Simulation summary

At the optB86b-vdW level, In1 Sb3 Se6 (P2_1/m, #11) (remark: doubtful: it includes the strain energy of another functional's geometry) shows a formation energy per atom of -0.31 eV per atom. According to DFT (r2SCAN), Ag2 F2 S1 Se1 Sr2 (P4mm, #99) has a formation energy per atom of -2.27 eV per atom. According to DFT (r2SCAN), Fe8 Ge2 Si9 (P4/mmm, #123) (treated as non-magnetic) has a formation energy per atom of -0.19 eV per atom. According to DFT (r2SCAN), Ag4 Al2 Sc3 (C2/m, #12) has a formation energy per atom of -0.30 eV per atom. At the DFT (r2SCAN) level, a disordered solid solution of (Gd0.375La0.625)2CuO4 (I4/mmm, #139) shows a formation energy per atom of -2.87 eV per atom. At the r²SCAN+rVV10 level, Ga1 Sb2 Y6 (P-62m, #189) shows a formation energy per atom of -0.87 eV per atom. According to DFT (r2SCAN), Cr1 P1 Te1 (P2_13, #198) has a formation energy per atom of -0.35 eV per atom. According to optB86b-vdW, Ca1 Cu1 Ga6 (P4/mmm, #123) (remark: doubtful: it includes the strain energy of another functional's geometry) has a formation energy per atom of -0.28 eV per atom. According to rVV10, Hf1 S1 Se2 Ta1 Te1 (Pm, #6) (2:2 superlattice) has a formation energy per atom of -0.94 eV per atom. At the MACE-MPA-0 (machine-learned potential) level, Sc3PdNi2 (P4/mmm) shows a formation energy per atom of -0.64 eV per atom. According to r²SCAN+U, O5 Sr1 V2 (Pmmn, #59) has a formation energy per atom of -2.81 eV per atom. According to MACE-MPA-0 (machine-learned potential), NbMnRu2 (P4/mmm) has a formation energy per atom of -0.19 eV per atom.